Formula	Symmetry	Theory	Remark	Bulk over shear modulus	Longitudinal sound speed [km/s]	Transverse sound speed [km/s]	Mean sound speed [km/s]	Debye temperature [K]	Minimum lattice thermal conductivity [W/(m K)]
TiRhSi2	Pnma	DFT (r2SCAN)	metallic, and in good metals electrons carry most of the heat	1.69	7.08	4.07	4.52	558	1.5
strontium tin oxide (Sr₃Sn₂O₇)	I4/mmm	DFT (r2SCAN)	-	1.71	6.47	3.71	4.12	506	1.3
calcium silver oxide (Ca₃AgO)	Pm-3m	DFT (r2SCAN)	metallic, and in good metals electrons carry most of the heat	1.85	4.99	2.79	3.11	329	0.74
Y-Pt-Ga compound Y₄PtGa₃	Pmm2	DFT (r2SCAN)	metallic, and in good metals electrons carry most of the heat	2.45	4.24	2.18	2.44	254	0.58
hafnium zinc carbide (Hf₃Zn₃C)	Fd-3m	DFT (r2SCAN)	metallic, and in good metals electrons carry most of the heat	1.54	4.88	2.87	3.19	380	0.95
zinc hexafluorotitanate	Fm-3m	DFT (r2SCAN)	-	2.57	6.70	3.39	3.80	463	1.3
Fe3Rh2Pd	P4/mmm	DFT (r2SCAN)	metallic, and in good metals electrons carry most of the heat	3.00	5.38	2.58	2.91	362	1.0
CoPt2Zn	P4/mmm	DFT (r2SCAN)	metallic, and in good metals electrons carry most of the heat	2.44	4.59	2.36	2.65	329	0.90
Rb₄Nb₂Si₈O₂₃	P-1	DFT (r2SCAN)	-	1.26	5.30	3.30	3.63	440	1.1
barium aluminum sulfide (Ba₃Al₂S₆)	C2/c	r2SCAN+rVV10	-	1.89	4.26	2.37	2.64	263	0.56
Sc3AgAu	Cmcm	DFT (r2SCAN)	metallic, and in good metals electrons carry most of the heat	2.42	4.35	2.25	2.52	273	0.65
silver cadmium indium sulfide (AgCd₂InS₄)	I-42m	r2SCAN+rVV10	-	4.24	4.12	1.75	1.97	202	0.50
Hf-Mn-Pd compound Hf₂MnPd₉	P4/mmm	DFT (r2SCAN)	metallic, and in good metals electrons carry most of the heat	2.29	4.81	2.53	2.83	337	0.88
La4PTe2Se	P2/m	r2SCAN+rVV10	metallic, and in good metals electrons carry most of the heat	1.85	4.30	2.41	2.68	255	0.52
Cu₃TaTeS₃	R3m	DFT (r2SCAN)	-	1.54	3.74	2.20	2.44	259	0.58
La(H2PO2)3·H2O	P-1	r2SCAN+rVV10	-	2.63	3.78	1.90	2.13	282	0.83
CaMn₂SbO₄	C2/c	r2SCAN+U	metallic, and in good metals electrons carry most of the heat	2.77	5.75	2.84	3.19	400	1.1
Co-Ir compound CoIr₃	C2/m	DFT (r2SCAN)	metallic, and in good metals electrons carry most of the heat	1.61	5.48	3.19	3.54	443	1.2
Pt-Cu-Zn compound PtCu₄Zn₅	P4/mmm	DFT (r2SCAN)	metallic, and in good metals electrons carry most of the heat	3.43	4.47	2.05	2.31	294	0.87
GaPTeS₃	P1	r2SCAN+rVV10	-	1.60	3.65	2.13	2.36	240	0.51
V-Mn-Ni compound VMn₂Ni₉	P4/mmm	DFT (r2SCAN)	metallic, and in good metals electrons carry most of the heat	1.96	6.27	3.46	3.85	514	1.5
FeSi4P4	P1	DFT (r2SCAN)	-	1.19	8.65	5.44	5.99	709	1.7
Ni₂Mn₃V(PO₄)₆	P1	r2SCAN+U	-	2.87	7.73	3.77	4.24	556	1.6
CmBr₂F	R3m	r2SCAN+rVV10	-	2.04	2.74	1.49	1.66	169	0.37